Calculated properties

compound  space group  system  expt.  theory  result
Ce2Co4GeP3  P-4m2, No. 115  -  -  DFT-r2SCAN  energy above hull 16 meV/atom; cohesive energy 4.98 eV/atom; states at Fermi level 0.52 per eV per atom; unenhanced Sommerfeld coefficient 12.2 mJ/(mol K²); density 7.78 g/cm³
CaSr3S4  P4/mmm  -  -  PET-OMAD-S (machine-learned potential)  lowest optical phonon at the zone centre (negative if imaginary) 61.11 cm⁻¹; mean linear thermal expansion coefficient at 300 K 15.40 10⁻⁶/K; thermal expansion coefficient across the c axis at 300 K 15.89 10⁻⁶/K; thermal expansion coefficient along the c axis at 300 K 14.42 10⁻⁶/K; mean Grüneisen parameter at 300 K 1.614; heat capacity at constant pressure at 300 K 192.72 J/(mol K)
PbSnSe2  R-3m, No. 166  -  -  r2SCAN+rVV10, quasi-harmonic to first order, at constant pressure, with the electrons' part, if any  heat capacity at constant pressure at 300 K by r2SCAN 105.2 J/(mol K)
CrRh2 (0 0 1) surface  I4/mmm, No. 139  film thickness 11.0 Å  -  PBEsol+DMFT  electronic heat capacity coefficient γ 12.597 mJ/(mol K²)
Yb3Sn5  Cmcm, No. 63  -  -  DFT-r2SCAN  energy above hull 0.0 meV/atom; cohesive energy 3.39 eV/atom; states at Fermi level 0.54 per eV per atom; unenhanced Sommerfeld coefficient 10.16 mJ/(mol K²); density 8.74 g/cm³; formation energy with spin-orbit coupling -0.587 eV/atom
PdSn with Au on 6 of 12 Pd sites  -  -  -  DFT-r2SCAN  volume change on forming from the elements -2.34 %; heat of formation -0.379 eV/atom; energy above competing phases 0.0049 eV/atom
WNbC  P-3m1, No. 164  -  -  PBEsol+DMFT  electronic heat capacity coefficient γ 2.910 mJ/(mol K²)
ZnAl2Te2Se2  P1, No. 1  -  -  r2SCAN+rVV10  vibrational entropy (50 K) 35.7 J/(mol K); vibrational entropy (100 K) 93.1 J/(mol K); vibrational entropy (200 K) 183.4 J/(mol K); vibrational entropy (298 K) 245.0 J/(mol K); vibrational entropy (600 K) 361.9 J/(mol K); vibrational entropy (1000 K) 450.1 J/(mol K)
FeNi14Ru  Amm2, No. 38  -  -  DFT-r2SCAN  energy above hull 64 meV/atom; cohesive energy 4.73 eV/atom; states at Fermi level 1.02 per eV per atom; unenhanced Sommerfeld coefficient 38.7 mJ/(mol K²); density 9.32 g/cm³
VTaC2  R-3m, No. 166  -  -  PBEsol+DMFT  electronic heat capacity coefficient γ 4.392 mJ/(mol K²)
Sc2Cu5Ga3  R-3m, No. 166  -  -  r2SCAN, harmonic, at constant volume  harmonic heat capacity at 298 K by r2SCAN 236 J/(mol K)
Sc5Cr2C7  Cmmm  -  -  DFT-r2SCAN  energy above hull 19 meV/atom; cohesive energy 6.25 eV/atom; states at Fermi level 0.21 per eV per atom; unenhanced Sommerfeld coefficient 6.9 mJ/(mol K²); density 4.17 g/cm³
Bi2CuIrO8  Cmmm, No. 65  -  -  DFT-r2SCAN  isochoric heat capacity (50 K) 48 J/(mol K); isochoric heat capacity (100 K) 113 J/(mol K); isochoric heat capacity (200 K) 198 J/(mol K); isochoric heat capacity (298 K) 241 J/(mol K); isochoric heat capacity (600 K) 282 J/(mol K); isochoric heat capacity (1000 K) 293 J/(mol K)
Sc2Pd6Pt  Fmmm, No. 69  -  -  DFT-r2SCAN  energy above hull 78 meV/atom; cohesive energy 5.00 eV/atom; states at Fermi level 0.43 per eV per atom; unenhanced Sommerfeld coefficient 9.09 mJ/(mol K²); density 10.77 g/cm³; formation energy with spin-orbit coupling -0.733 eV/atom
InAsO4  I4_1/amd, No. 141  -  InAsO4 (phase not stated): heat capacity = 119.32 J/(mol K) (298 K)  DFT-r2SCAN  isochoric heat capacity (50 K) 18.0 J/(mol K); isochoric heat capacity (100 K) 51.0 J/(mol K); isochoric heat capacity (200 K) 89.4 J/(mol K); isochoric heat capacity (298 K) 110.4 J/(mol K); isochoric heat capacity (600 K) 135.6 J/(mol K); isochoric heat capacity (1000 K) 144.0 J/(mol K)
HfMoSi  Pnma, No. 62  -  -  DFT-r2SCAN  energy above hull 0.0 meV/atom; cohesive energy 6.29 eV/atom; states at Fermi level 0.38 per eV per atom; unenhanced Sommerfeld coefficient 2.73 mJ/(mol K²); density 10.18 g/cm³; formation energy with spin-orbit coupling -0.742 eV/atom